DFT results

Formula	Space group	Functional	Result
La2MgPt6B	R-3m	r2SCAN	mean La Bader volume 20.9 Å3; mean Mg Bader volume 5.5 Å3; mean Pt Bader volume 22.7 Å3; mean B Bader volume 5.4 Å3
Ca2Pd3AgAs4	P-4m2	r2SCAN	mean Ca Bader volume 14.4 Å3; mean Pd Bader volume 20.4 Å3; mean Ag Bader volume 19.4 Å3; mean As Bader volume 21.6 Å3
NpGd₆O₁₂	R3̄	r²SCAN+U	mean Gd Bader volume 14.7 Å3; mean Np Bader volume 14.3 Å3; mean O Bader volume 14.6 Å3
Ga₃Pt₄Ge	Pm	r2SCAN	mean Pt Bader volume 20.3 Å3; mean Ga Bader volume 12.0 Å3; mean Ge Bader volume 13.4 Å3
CuRh₅W₄	Pmmm	r2SCAN	mean W Bader volume 13.8 Å3; mean Rh Bader volume 15.2 Å3; mean Cu Bader volume 11.3 Å3
CoRuAsO6	P-31c	r²SCAN+U	mean Co Bader volume 9.4 Å3; mean Ru Bader volume 9.9 Å3; mean As Bader volume 5.9 Å3; mean O Bader volume 11.4 Å3
In₃Au₈Sr₃	C2/m	r2SCAN	mean Sr Bader volume 19.1 Å3; mean Au Bader volume 26.5 Å3; mean In Bader volume 20.7 Å3
Al₅Co₄Mn	P4/mmm	r2SCAN	mean Mn Bader volume 16.1 Å3; mean Co Bader volume 18.1 Å3; mean Al Bader volume 5.8 Å3
MgAg12Al6	R-3	r2SCAN	mean Mg Bader volume 6.1 Å3; mean Ag Bader volume 19.6 Å3; mean Al Bader volume 12.3 Å3
Ba₂NaO	Cmme	r²SCAN+rVV10	mean Na Bader volume 63.8 Å3; mean Ba Bader volume 47.0 Å3; mean O Bader volume 19.7 Å3
TaHfCN	R3m	r2SCAN	mean Hf Bader volume 10.8 Å3; mean Ta Bader volume 11.1 Å3; mean C Bader volume 12.0 Å3; mean N Bader volume 11.8 Å3
Sc2CuAg	P4/mmm	r2SCAN	mean Sc Bader volume 11.9 Å3; mean Cu Bader volume 23.6 Å3; mean Ag Bader volume 26.7 Å3
W₂TiAlO₈	P1̄	r²SCAN+U	mean Al Bader volume 3.3 Å3; mean Ti Bader volume 6.9 Å3; mean W Bader volume 10.2 Å3; mean O Bader volume 11.9 Å3
Ga₂Pd₄Sr	P4₂/mnm	r2SCAN	mean Sr Bader volume 17.6 Å3; mean Pd Bader volume 19.2 Å3; mean Ga Bader volume 14.9 Å3
ZnAg₁₄Si	Amm2	r2SCAN	mean Ag Bader volume 17.2 Å3; mean Zn Bader volume 13.7 Å3; mean Si Bader volume 17.2 Å3
Pd₃LaP₂	C2/m	r2SCAN	mean La Bader volume 20.2 Å3; mean Pd Bader volume 16.7 Å3; mean P Bader volume 16.8 Å3